[DFT-PBEsol] Cu₂GaInTe₄ [I4̄2m], +1.5% biaxial strain in the (001) plane: lowest ω_opt(Γ) (< 0 if imaginary) = 48.77 1/cm
[PET-MAD-S 1.6 (machine-learned potential)] BiFrN₂ [Fd3̄m]: atomic volume = 26.8 A^3/atom
[DFT-r2SCAN] V2Zn [Fmmm]: σ_abs/V for a small spherical nanoparticle in water at λ = 400–700 nm = 11 μm²/μm³, σ_abs/V for a small spherical nanoparticle in water at λ = 700–1350 nm = 5.0 μm²/μm³
[r2SCAN+rVV10] C₄Cl₁₇Gd₁₀ [P1̄]: elastic stiffness constant C45 = 4.6 GPa, elastic stiffness constant C46 = 2.0 GPa, elastic stiffness constant C56 = -0.4 GPa
[HSE06 + SOC] Bi2GeS4 [R-3m], holes: S (900 K, doping 1e+18 cm⁻³) = 171 μV/K, S (900 K, doping 1e+19 cm⁻³) = 522 μV/K, S (900 K, doping 1e+20 cm⁻³) = 357 μV/K, S (900 K, doping 1e+21 cm⁻³) = 170 μV/K
[DFT-PBEsol] Mn₃NPd antiperovskite: ρa(300 K) = 59 μΩ cm, ρ (I ∥ c) at 300 K = 120 μΩ cm
[DFT-r2SCAN] Al₂AuPd [P4/mmm]: interband ε2 at 3 eV = 10, interband ε2 at 5 eV = 4.8
[r2SCAN with HSE06 band edges] rhombohedral LiNbO₃ [R3c], Li vacancy, in the growth that favours it most: midgap formation energy = 0.71 eV
[r2SCAN+U] Cl₂CoO₂Sr₂ [I4/mmm], at 300 K: κ-weighted median phonon group velocity for transport along the most conductive direction = 2.3 km s⁻¹, median τph (heat carriers, highest-κ direction) = 5.9 ps
[r2SCAN+rVV10] CuPSeSn [R3m]: net spin moment = 0.00 μB/atom
[DFT-r2SCAN] Y0.5Sr0.5Ge [Cmcm], random alloy: heat of mixing = 77.7 meV per atom, symmetric Margules parameter W = 0.622 eV per shared site, theoretical density = 5.24 g/cm³, relative excess volume V^E/V_Vegard = -0.6 %
[r2SCAN and HSE06] Gd₃La₁₃O₂₄ [C2] (remark: signs depend on the cell's orientation): piezoelectric modulus e14 = 0.00 C m⁻², piezoelectric modulus e16 = -0.01 C m⁻², piezoelectric modulus e21 = -0.04 C m⁻², piezoelectric modulus e22 = -0.05 C m⁻², piezoelectric modulus e23 = -0.07 C m⁻², piezoelectric modulus e25 = 0.00 C m⁻²
[DFT-HSE06] NaNbSe₄Ti [Cm]: calculated band-gap energy = 0.30 eV
[DFT-r2SCAN] BCNiY [P4/nmm]: unscreened Drude plasma frequency ħω_p = 3.36 eV, smallest principal value of unscreened ħω_p = 3.17 eV, αs (opaque sample) = 51 %, VLT (10 nm film) = 27 %, energy width ΔE of the hyperbolic window = 0.00 eV
[DFT-r2SCAN] CrGaV₆ [Pm3̄]: elastic stiffness constant C11 = 311 GPa, elastic stiffness constant C12 = 101 GPa, elastic stiffness constant C44 = 81.1 GPa
[DFT-r2SCAN] BaN₈Si₆ [Imm2], at 300 K: frequency below which phonons contribute 50% of κL = 141 1/cm, frequency below which phonons contribute 90% of κL = 397 1/cm
[DFT-r2SCAN] AlPdPt₁₄ [Amm2]: ρλ along the worst axis = 17.5 ×10⁻¹⁶ Ω m²
[DFT-r2SCAN] ordered SrS₀.₅Te₀.₅ [R3̄m] (remark: without LO-TO splitting): highest optical phonon frequency at Γ = 191 1/cm
[r2SCAN+rVV10] vacancy-ordered double perovskite Cl₆PdRb₂(331) slab, 2 Cl termination above RbCl: calculated Eg(surface) = 1.09 eV
[DFT (LDA)] ordered InP₀.₈Sb₀.₂ [I4̄m2], -3% biaxial strain in the (001) plane: lowest ω_opt(Γ) (< 0 if imaginary) = 31.41 1/cm
[DFT-r2SCAN] La3Ni8Au [R3m]: intraband plasma frequency = 1.83 eV, r.m.s. Fermi speed = 1.94 ×10⁵ m/s, electrical resistivity times electron MFP = 29.9 ×10⁻¹⁶ Ω m², lowest Drude plasma frequency = 1.68 eV, maximum plasma frequency = 1.90 eV, ρ × λ (best axis) = 27.5 ×10⁻¹⁶ Ω m²
[DFT-r2SCAN] PdPtTi₂ [Cmmm]: Pd quadrupolar coupling magnitude = 18.5 MHz, highest pure quadrupole resonance frequency of palladium = 5.51 MHz
[r2SCAN+rVV10] Ba₄Bi₅Sn₂ [P2/m]: electronic density of states at the Fermi level N(EF) = 0.46 per eV per atom
[DFT-r2SCAN] C₁₀Cs [Im3̄], at 300 K: frequency below which phonons contribute 50% of κL = 42 1/cm, frequency below which phonons contribute 90% of κL = 75 1/cm